DFT results

According to r2SCANh, Ag2Mo2O7 (P-1) has a formation energy of -1.57 eV per atom.

At the r²SCAN level, Sr2RhH7 (C2/c) shows an energy above hull of 0.0 meV/atom, a cohesive energy of 3.16 eV/atom and a density of 3.93 g/cm³.